Computed values

r2SCAN meta-GGA predicts that La3RhGa3Ge2 in P-62m has a NN Rh–Ga separation of 2.72 Å, a NN Ga–Ge separation of 2.94 Å and a NN La–Rh separation of 2.96 Å.

r2SCAN+rVV10 gives MgSb6S8I4 in P-1 a NN Sb–S separation of 2.47 Å, a NN Mg–S separation of 2.60 Å and a NN Sb–I separation of 3.03 Å.

r2SCAN meta-GGA predicts that Heusler TmAu2In has a NN Au–In separation of 2.98 Å and a NN Tm–Au separation of 2.98 Å.

r2SCAN meta-GGA predicts that LiZnInF6 in P42nm has a NN Zn–F separation of 2.02 Å, a NN Li–F separation of 2.03 Å and a NN In–F separation of 2.08 Å.

r2SCAN+U predicts that LiNpMo2O8 in C2 has a NN Mo–O separation of 1.77 Å, a NN Li–O separation of 2.04 Å and a NN Np–O separation of 2.42 Å.

r2SCAN meta-GGA predicts that YCuAs2 in I4/mmm has a NN Cu–As separation of 2.49 Å, a shortest As–As bond length of 2.74 Å and a NN Y–As separation of 2.94 Å.

r2SCAN meta-GGA predicts that Cu2Hg2SF6 in Fd-3m has a NN Cu–F separation of 2.03 Å and a NN Hg–S separation of 2.33 Å.

r2SCAN+U predicts that Li4SrCu3F12 in Im-3 has a NN Cu–F separation of 1.91 Å, a NN Li–F separation of 1.99 Å and a NN Sr–F separation of 2.64 Å.

r2SCAN+rVV10 gives La2S3 in P21/m a NN La–S separation of 2.79 Å.

r2SCAN+rVV10 gives CsRb2Ag3P2 in R-3m a NN Ag–P separation of 2.45 Å, a NN Rb–P separation of 3.42 Å and a NN Cs–Rb separation of 3.85 Å.

r2SCAN meta-GGA predicts that Mg3Ag2Zn9 in Immm has a shortest Zn–Zn bond length of 2.50 Å, a NN Ag–Zn separation of 2.68 Å and a NN Mg–Zn separation of 2.82 Å.

r2SCAN+rVV10 predicts that PdPtTe3 in R-3 has a NN Pt–Te separation of 2.69 Å and a NN Pd–Te separation of 2.71 Å.